Computed values

Compound	Space group	Functional	Result
Fe₃Co₄Si	R3̄m	r2SCAN	volume of the unit cell (hexagonal axes, 24 atoms) 269.3 Å³
HfPd₂Cu	I4/mmm	HISS+SOC	volume of the unit cell (8 atoms) 122.4 Å³